Computed values

orthorhombic Hf-Ni compound HfNi5 in Cmmm, +1.5% biaxial strain in the (100) plane by r2SCAN → energy relative to the unstrained structure 3.950 meV atom⁻¹, mean in-plane stress σ∥ (positive = tensile) 3.253 GPa
cubic vanadium iridium germanide (VIrGe) in F-43m, at 600 K by r2SCAN → median mean free path Λ of thermal energy carriers 46 nm, median phonon group velocity (heat-carrying modes) 2.5 km s⁻¹, median phonon lifetime (heat-carrying modes) 17 ps
monoclinic scandium hafnium zirconium oxide (Sc6HfZrO2) in Cm by PBEsol → enthalpy of formation -1.2 eV per atom
Sc6SbS4 in Cmcm by r2SCAN → number of electrons in occupied 3p states per S atom 4.7, occupied S 3p band center relative to the Fermi level -5.67 eV
GaN channel with an a-Al0.9In0.1O1.5 dielectric by r²SCAN with hybrid band edges (remark: a learned potential made the glass; this method failed a lab check: barrier for electrons) → band offset CBM(Al0.9In0.1O1.5) − CBM(GaN) 1.355 eV
trigonal ordered W0.5Mo0.5S2(0001) in P-3m1 by r²SCAN+rVV10 → surface energy γ 0.2 J m-2
hexagonal gadolinium silver germanide (GdAgGe) in P-62m by PBEsol → magnetic moment 2.3 μ_B/atom
orthorhombic Li2GeO3 in Cmc2_1, hydrogen interstitial by r²SCAN with HSE06 band edges → unpaired-spin count for q = +1 0.00, unpaired-spin count for q = 0 1, unpaired-spin count for q = -1 0.00
orthorhombic barium platinum gold oxide (Ba5PtAu2O) in Cmc2_1 by r2SCAN → elastic tensor component C44 6.4 GPa, elastic tensor component C55 15.9 GPa, elastic tensor component C66 12.6 GPa
cubic K6O(SO4)2 in Fm-3m by r2SCAN → theoretical Eg 2.8 eV
tetragonal Rb2Ca2SbBi in P4mm, +3% uniaxial strain along [100] by r2SCAN → lowest q = 0 optical phonon frequency ν_opt (minus sign if imaginary) 39.97 cm⁻¹, one-third of the trace of the high-frequency dielectric tensor 5.783, zero-frequency electronic refractive index (directional average) 2.405
RbCd4As3 in R-3m, (0001) surface by r²SCAN+rVV10 → work function 1.3 eV
Pb2SnTiO6 in Fm-3m, +2.25% biaxial strain in the (001) plane by PBEsol → conduction-band effective mass 0.26 m0
hexagonal LuAlCO in P6_3mc by PBEsol → hole eff. mass (directional harmonic avg.) 0.574 m0, Hill shear modulus 113.1 GPa, VRH-averaged elastic modulus E 277.9 GPa, single-crystal elastic constant C11 323.1 GPa, single-crystal elastic constant C12 77.88 GPa
film of YOF(0001) (R-3m) on LaVO4(001) (P2_1/c) by r²SCAN+rVV10 → separation work 0.874 J m-2, minimum interfacial distance 2.27 Å, interface dipole -0.483 eV
Zn4In2O7 in P63/mmc by r²SCAN + spin-orbit coupling → r2SCAN band gap with spin-orbit coupling 1.12 eV
SiC in Aem2 by HSE06 → theoretical Eg 3.2 eV [experiment: SiC (2H, P63mc): band gap 3.33 eV (indirect)]
Sr2Si5N8 in Pmn21 by r²SCAN+rVV10 → compression modulus 171 GPa
monoclinic Fe-Ni-Pt compound Fe3NiPt6 in P2_1/m by r2SCAN → D(EF) with spin-orbit interaction 0.59 per eV per atom, E_coh (SOC) 5.16 eV per atom
orthorhombic BaBiO2I in Cmcm, electrons by r²SCAN + spin-orbit coupling → Seebeck coefficient (1e+18 cm⁻³ doping, 600 K) -675 μV/K, Seebeck coefficient (1e+19 cm⁻³ doping, 600 K) -477 μV/K, Seebeck coefficient (1e+20 cm⁻³ doping, 600 K) -280 μV/K, Seebeck coefficient (1e+21 cm⁻³ doping, 600 K) -99 μV/K
Ba2Mn2TiSi2O9(PO4) in P-1 by r²SCAN+U → elastic tensor component C11 212 GPa, elastic tensor component C12 74.3 GPa, elastic tensor component C13 58.5 GPa, elastic tensor component C22 215 GPa, elastic tensor component C23 39.0 GPa, elastic tensor component C33 79.5 GPa
monoclinic LaTh3Co2C4H2 in C2 by r2SCAN → volume per atom 15 A^3/atom
trigonal SrCd(SO4)2 in P-3 by HSE06 → theoretical smallest direct gap 6.61 eV, theoretical band gap in the presence of spin-orbit coupling 6.35 eV
tetragonal Ba2ScO3F in I4mm, scandium on the barium site, site 2a at 0 0 0.28 by r²SCAN with HSE06 band edges → free-to-bound emission linewidth at room temperature (hole capture in charge state 0) 0.62 eV